DFT results

ZrRuNiSi₂ (space group F222); r²SCAN; unit cell volume (Z = 4) 289.1 Å³
Ta₅Si₃C Nowotny phase; r²SCAN; volume of the unit cell 259.9 Å³; number of atoms in the cell 18
Hf5Al3B (space group P63/mcm); r²SCAN; volume of the conventional unit cell (18 atoms) 327.1 Å³; volume per atom 18.17 Å³
Ta₂Nb₂SSe₇ (space group Cm); PBE+D3(BJ); unit cell volume 505.4 Å³; number of formula units Z 2
In2S (space group Cmcm); r2SCAN+SOC; unit cell volume (Z = 4) 295.8 Å³
ZnBiTe (space group Pmn2₁); LDA; unit cell volume (Z = 2) 155.5 Å³
lonsdaleite (carbon); PBEsol; unit cell volume (4 atoms) 22.55 Å³
Ag4Al3 (space group Immm); HSE06; cell volume (Z = 2) 232.8 Å³; volume per atom 16.63 Å³